{"compound": "scandium(10-10) contact to 1L phosphorene", "method": "r2SCAN+rVV10 with HSE06 band edges", "remark": "the sheet didn't stay whole; this method failed a lab check: a barrier's change between two contacts, against spectra", "Ec − EF at the interface [eV]": 1.054, "EF − Ev at the interface [eV]": 0.464}